First-principles data

Q: What does WC give for MoPt2-type VPt2 (space group Immm)?
A: The unit cell volume (6 atoms) is 85.74 Å³ and the volume per atom is 14.29 Å³.

Q: What does r2SCAN meta-GGA give for hexagonal tantalum tungsten carbide (TaWC2) (space group #187)?
A: The unit cell volume (Z = 2) is 87.37 Å³.

Task: estimate the MACE-MPA-0 (machine-learned potential) result for trigonal lead ruthenium sulfide (PbRu2S6) (space group #162).
Answer: unit cell volume (Z = 1) 179.0 Å³

Task: estimate the MACE-MPA-0 (machine-learned potential) result for orthorhombic W2Ta2CN3 (space group #42).
Answer: volume of the conventional unit cell (Z = 4) 333.4 Å³

Q: What does r2SCAN meta-GGA give for monoclinic strontium yttrium tantalum oxide (Sr2YTaO6) (space group #14)?
A: The unit cell volume (Z = 2) is 281.8 Å³.

Q: What does DFT (PBEsol) give for MgCu2O3 (space group Pmmn)?
A: The volume of the conventional unit cell is 119.1 Å³, the number of atoms in the cell is 12 and the volume per atom is 9.922 Å³.

Q: What does CHGNet 0.3.0 (machine-learned potential) give for Mg2LaHgP3 (space group P63/mmc)?
A: The unit-cell volume is 337.3 Å³, the number of atoms in the cell is 14 and the volume per atom is 24.09 Å³.

Task: estimate the PET-OMAD-S (machine-learned potential) result for HfMoN2 (space group C2/m).
Answer: conventional cell volume 259.0 Å³ and number of atoms in the cell 24

Q: What does r2SCAN meta-GGA give for tetragonal neptunium chromium silicide (NpCr2Si2) (space group #139)?
A: The cell volume V is 169.9 Å³ and the number of atoms in the cell is 10.

Task: estimate the PET-MAD-S 1.6 (machine-learned potential) result for orthorhombic AlGa4Sb2As3 (space group #44).
Answer: cell volume V 504.5 Å³ and number of atoms in the cell 20

Task: estimate the PET-OMat-S (machine-learned potential) result for tetragonal sodium cesium selenide (NaCsSe) (space group #129).
Answer: unit-cell volume (Z = 2) 245.9 Å³

Task: estimate the r2SCAN meta-GGA result for trigonal Ga10Zn6Ge9N26 (space group #143).
Answer: unit-cell volume 586.0 Å³ and number of formula units Z 1

Q: What does r2SCAN+U give for hexagonal sodium vanadium chloride (Na5V3Cl12) (space group #189)?
A: The unit cell volume is 438.2 Å³ and the number of formula units Z is 1.

Task: estimate the r2SCAN meta-GGA result for trigonal CrKS2O8 (space group #147).
Answer: conventional cell volume 156.7 Å³, number of atoms in the cell 12 and volume per atom 13.06 Å³

Q: What does DFT (PBE) give for monoclinic scandium aluminum oxide (ScAl3O6) (space group #8)?
A: The cell volume (Z = 2) is 206.1 Å³.

Task: estimate the vdW-DF-cx result for tetragonal copper zinc zirconium selenide (Cu2ZnZrSe4) (space group #121).
Answer: cell volume V 374.2 Å³ and number of atoms in the cell 16

Task: estimate the r2SCAN meta-GGA result for tetragonal yttrium copper telluride (Y5Cu2Te) (space group #140).
Answer: unit cell volume (Z = 4) 812.8 Å³

Q: What does r2SCAN meta-GGA give for Ag2CdGeO4 (space group I-4)?
A: The unit cell volume is 240.6 Å³, the number of atoms in the cell is 16 and the volume per atom is 15.04 Å³.

Q: What does SevenNet-0 (machine-learned potential) give for rhombohedral samarium thallium sulfide (SmTlS2) (space group #166)?
A: The conventional cell volume (hexagonal axes) is 334.9 Å³ and the number of atoms in the cell is 12.

Q: What does DFT (PBEsol) give for rhombohedral nickel boride (Ni3B) (space group #167)?
A: The unit cell volume (hexagonal axes) is 233.3 Å³ and the number of formula units Z is 6.

Q: What does HSE06 hybrid DFT give for monoclinic BiB2O4F (space group #8)?
A: The cell volume (Z = 2) is 261.3 Å³ and the volume per atom is 16.33 Å³.

Task: estimate the r2SCAN meta-GGA result for tetragonal CoMg2H5.
Answer: unit cell volume 127.5 Å³ and number of atoms in the cell 16

Q: What does r2SCAN meta-GGA give for trigonal Hf4CN3 (space group #164)?
A: The conventional cell volume (8 atoms) is 94.84 Å³.

Q: What does SG4 give for hexagonal cadmium aluminum boride (CdAl2B6) (space group #191)?
A: The unit cell volume (Z = 1) is 83.53 Å³.